First-principles data

Q: What does r²SCAN shifted to the HSE06 gap give for La2CaH8 (Immm)?
A: The zero-frequency electronic refractive index is 2.40, the electronic dielectric constant is 5.78, the refractive index at 589 nm is 2.61, the double refraction at long wavelengths is 0.115, the birefringence Δn at 589 nm is 0.184 and the absorption threshold for vertical transitions at α = 1 μm⁻¹ is 2.84 eV.